Simulation summary

NpPb2Tl3Te6 (C2/m, no. 12)
functional: r2SCAN+rVV10
average net Bader charge per Tl atom: 0.47 e
average net Bader charge per Pb atom: 0.75 e
average net Bader charge per Np atom: 1.65 e
average net Bader charge per Te atom: -0.76 e